r2SCAN gives Ni6ZnSb in Fm-3m a net moment per formula unit of 1.25 μB.
r2SCAN+rVV10 predicts that Cl3Li2Tl in Immm, #71 has a magnetic moment per formula unit of 0.00 μB.
PBE+U predicts that EuPt5Sn in R-3, #148 (remark: another spin order may be lower) has a magnetic moment of 6.85 μB per formula unit.
r2SCAN gives AlMg32Pt16Sn15 in Fmm2, #42 a net magnetic moment of 0.00 μB/formula unit.
r2SCAN+U predicts that V3O7 in C2/c (remark: the magnetic order is undecided) has a total spin moment per formula unit of 1.0 μB.
r2SCAN predicts that Tm3Au3Sb4 in I-43d (remark: 4f moments left out) has a magnetic moment per formula unit of 0.00 μB.
r2SCAN predicts that Ta4InC2 in Cmcm has a magnetic moment of 0.00 μB per formula unit.
r2SCAN predicts that La3Ni4P4 in Immm has a total spin moment of 0.00 μB per formula unit.
r2SCAN gives Hf2Mn2N in Cmmm, #65 (remark: another spin order may be lower) a net moment of 5.29 μB/formula unit.
MS0 predicts that Al2LaO6Ti in P-3m1, #164 (remark: another spin order may be lower) has a total magnetic moment of 1.0 μB per formula unit.
PBEsol+SOC gives Co2CrSn in Fm-3m, #225 (remark: another spin order may be lower) a M_tot of 4.00 μB per formula unit.
PBE+U predicts that Ni4O8Pb in R-3m, #166 (remark: another spin order may be lower) has a net magnetic moment of 2.00 μB/formula unit.
r2SCANh predicts that Bi2FeTa3O12 in Pc has a magnetic moment of 0.00 μB per formula unit.
r2SCAN gives Cu2Lu2O5 in Pna2_1, #33 a magnetic moment of 0.00 μB per formula unit.
PBE+U predicts that As2BaNi2O8 in R-3, #148 has a total magnetic moment of 0.00 μB per formula unit.
r2SCAN gives O5OsRb2 in Pnma, #62 a magnetic moment of 0.00 μB per formula unit.
revTPSS gives TiNbCo6 in P-6m2 a total magnetic moment of 0.00 μB per formula unit.
r2SCAN predicts that B2Bi2Rh6Sn3 in P-62m, #189 has a magnetic moment of 0.00 μB/formula unit.
r2SCAN+rVV10 predicts that NaF2 in Pnnm has a total spin moment of 1.00 μB/formula unit.
r2SCAN predicts that O18Ru4Ta5 in P4_2/mnm, #136 (remark: the magnetic order is undecided) has a net magnetic moment of 3.00 μB per formula unit.
r2SCAN predicts that GePrRh in Pnma, #62 (remark: 4f moments left out) has a magnetic moment per formula unit of 0.00 μB.
LDA gives Br6Cs2Mo in Fm-3m, #225 a magnetic moment of 2.00 μB/formula unit.
rVV10 predicts that CuNi4Pt3 in I4/mmm, #139 (remark: another spin order may be lower) has a total magnetic moment per formula unit of 3.51 μB.
r2SCAN predicts that Lu2O6SrTh in P-3m1, #164 has a net magnetic moment of 0.00 μB/formula unit.
PBEsol predicts that Ti5VCrBi in Pmm2 has a net magnetisation per formula unit of 1.33 Bohr magnetons.
r2SCAN predicts that MgP2 in P4_32_12, #96 has a total magnetic moment per formula unit of 0.00 μB.
BEEF-vdW predicts that Ca2EuSn4 in Immm, #71 (remark: another spin order may be lower) has a net magnetic moment of 7.12 μB/formula unit.
PBEsol+SOC predicts that GdPtSi in I41md (remark: other calculations of this phase find no net moment) has a magnetic moment of 7.05 μB per formula unit.
r2SCAN gives SrCuZn(PO4)2 in P-1 (remark: the magnetic order is undecided) a magnetic moment per formula unit of 0.00 μB.
r2SCAN+rVV10 predicts that OsSe3Th4 in P2/c, #13 has a net magnetic moment of 0.00 μB per formula unit.
PBE predicts that CdNi2O4 in Fd-3m (remark: another spin order may be lower) has a total magnetic moment per formula unit of 2.00 μB.
r2SCAN+rVV10 predicts that CuMoI4 in Pmc21 has a net moment of 0.00 μB/formula unit.